DFT results

* InS3Y4 in I4/mmm, No. 139: MS0 volume of the unit cell (Z = 2) 375.6 Å³
* AlB4Mn2W in Pmmm, No. 47: BEEF-vdW volume of the unit cell (8 atoms) 74.34 Å³
* Rh in Fm-3m: PBE volume of the unit cell (4 atoms) 56.14 Å³
* Au2CuSr3 in Pnma, No. 62: r²SCAN volume of the unit cell (Z = 4) 703.0 Å³, volume per atom 29.29 Å³